{"compound": "Ba3CmSe7", "space_group": "Imm2", "method": "r2SCAN+rVV10", "energy above the convex hull [meV atom⁻¹]": 77, "E_coh [eV/atom]": 4.45, "total DOS at the Fermi energy [per eV per atom]": 0.51, "Sommerfeld constant without mass enhancement [×10⁻⁴ k_B/K per atom]": 1.46, "ρ [g/cm^3]": 5.87, "net magnetic moment [μB per formula unit]": 6}
{"compound": "Mg2Co3Sn", "space_group": "R-3m", "method": "DFT (r2SCAN)", "energy above the convex hull [meV atom⁻¹]": 134, "E_coh [eV/atom]": 3.47, "total DOS at the Fermi energy [per eV per atom]": 0.35, "Sommerfeld constant without mass enhancement [mJ/(mol K²)]": 4.92, "ρ [g/cm^3]": 6.14, "formation energy per atom including spin-orbit coupling [eV/atom]": 0.004}
{"compound": "CaEuV2O6", "space_group": "Pmn21", "method": "r2SCAN+U", "energy above the convex hull [meV atom⁻¹]": 0.0, "total DOS at the Fermi energy [per eV per atom]": 0.41, "Sommerfeld constant without mass enhancement [mJ/(mol K²)]": 9.8, "ρ [g/cm^3]": 5.83}
{"compound": "Mg2SiZn", "space_group": "Amm2", "method": "DFT (r2SCAN)", "energy above the convex hull [meV atom⁻¹]": 105, "E_coh [eV/atom]": 2.46, "total DOS at the Fermi energy [per eV per atom]": 0.25, "Sommerfeld constant without mass enhancement [mJ/(mol K²)]": 2.40, "ρ [g/cm^3]": 3.15}
{"compound": "FeGe2", "space_group": "Fm-3m", "method": "DFT (r2SCAN)", "energy above the convex hull [meV atom⁻¹]": 244, "E_coh [eV/atom]": 3.93, "total DOS at the Fermi energy [per eV per atom]": 0.53, "Sommerfeld constant without mass enhancement [mJ/(mol K²)]": 3.72, "ρ [g/cm^3]": 6.92, "lab value": "FeGe2 (tetragonal, I4/mcm): density = 7.7 g/cm³"}
{"compound": "IrNiRh14", "space_group": "Amm2", "method": "DFT (r2SCAN)", "energy above the convex hull [meV atom⁻¹]": 32, "E_coh [eV/atom]": 5.47, "total DOS at the Fermi energy [per eV per atom]": 1.24, "Sommerfeld constant without mass enhancement [mJ/(mol K²)]": 46.9, "ρ [g/cm^3]": 12.88, "formation energy per atom including spin-orbit coupling [eV/atom]": 0.024}
{"compound": "Mg2Pt3Ti2", "space_group": "R3m", "method": "DFT (r2SCAN)", "energy above the convex hull [meV atom⁻¹]": 36, "E_coh [eV/atom]": 5.12, "total DOS at the Fermi energy [per eV per atom]": 0.03, "Sommerfeld constant without mass enhancement [mJ/(mol K²)]": 0.49, "ρ [g/cm^3]": 10.25, "formation energy per atom including spin-orbit coupling [eV/atom]": -0.849}
{"compound": "IrB", "space_group": "P4/nmm", "method": "DFT (r2SCAN)", "energy above the convex hull [meV atom⁻¹]": 44, "E_coh [eV/atom]": 6.87, "total DOS at the Fermi energy [per eV per atom]": 0.29, "Sommerfeld constant without mass enhancement [mJ/(mol K²)]": 1.36, "ρ [g/cm^3]": 15.78, "formation energy per atom including spin-orbit coupling [eV/atom]": -0.212}